{"compound": "ordered Ta₀.₅Nb₀.₅N", "space_group": "Pmma", "method": "GGA-PBE", "unit cell volume [Å³]": 85.88, "number of atoms in the cell": 8}